Calculated properties

matlockite-type NdOCl, neodymium vacancy (V_Nd) by r2SCAN with HSE06 band edges (remark: 4f levels left out) => (3+/2+) defect level above the top of the valence band 0.74 eV, (3+/2+) defect level below the bottom of the conduction band 5.33 eV, (2+/+) defect level above the top of the valence band 0.96 eV, (2+/+) defect level below the bottom of the conduction band 5.10 eV, (2-/3-) defect level above the top of the valence band 2.17 eV, (2-/3-) defect level below the bottom of the conduction band 3.90 eV